First-principles data

W3B2 (P4/mbm, #127) by DFT-r2SCAN => magnetic moment per formula unit 0.00 μB
monoclinic Gd2MoO6 by r²SCANh (remark: the magnetic order is undecided) => net moment per formula unit 0.00 μB